{"formula": "triclinic Cd2SnPbGe2P2As2", "sg": "P1, triclinic", "xc": "r2SCAN+SOC", "cell volume (Z = 1) [Å³]": 244.9}